crystal & symmetry & system & method & result & expt. \\
\hline
Fddd TiSi2(111) on Pbam Bi2Al4O9(010) & - & - & r2SCAN+rVV10 & shortest distance across 1.62 Å; interface dipole 0.486 eV & - \\
CsO$_{4}$PPb & No. 62 & - & HSE06 hybrid DFT & electronic permittivity 3.06; refractive index 1.75; birefringence 0.048; reflectance below the gap 0.074; electronic polarisability 12.5 Å³ per formula unit & - \\
Al$_{3}$TiV$_{12}$ & No. 47 & - & r2SCAN meta-GGA & density 5.50 g/cm³ & - \\
CrIrRhW & No. 47 & - & r2SCAN meta-GGA & plasma frequency 5.08 eV; rms Fermi velocity 5.50 ×10⁵ m/s; resistivity times mean free path 11.8 ×10⁻¹⁶ Ω m²; lowest plasma frequency 4.64 eV; highest plasma frequency 5.60 eV; resistivity times mean free path along best axis 10.0 ×10⁻¹⁶ Ω m² & - \\
Ba$_{2}$F$_{6}$Hg & No. 71 & - & r2SCAN meta-GGA & electron effective mass 0.84 electron masses & - \\
(101) AgCu surface & No. 129 & film thickness 8.3 Å & r2SCAN+D3(BJ) & work function 4.3 eV & - \\
Li$_{2}$O$_{4}$Rb$_{2}$Rh & No. 12 & - & r2SCAN meta-GGA & effective density of valence states at 300 K 2.4e+20 per cm³; distance to the next valence band of its spin 0.42 eV; distance to the valence top of the other spin 0.24 eV & - \\
AgCu$_{3}$Ga$_{4}$La$_{2}$ & No. 115 & - & r2SCAN meta-GGA & bulk modulus 91 GPa & - \\
ordered ScSe$_{0.8}$S$_{0.2}$ & No. 166 & - & r2SCAN meta-GGA & volume 20 Å³ per atom & - \\
2H-S$_{2}$W & - & 300 K & r2SCAN+rVV10 & median speed (heat carriers along the best direction) 2.5 km/s; median lifetime (heat carriers along the best direction) 73 ps & - \\
cubic As$_{4}$O$_{6}$ & - & - & evGW0 & computed band gap 6.9 eV & band gap 4.0 eV (senarmontite type) \\
AsPtS & No. 29 & - & r2SCAN meta-GGA & field gradient Vzz (As) 16.9 ×10²¹ V/m²; field gradient's asymmetry (As) 0.19; quadrupole coupling size (As) 127 MHz; highest NQR line (As) 64.0 MHz; field gradient Vzz (S) 6.13 ×10²¹ V/m²; field gradient's asymmetry (S) 0.83 & - \\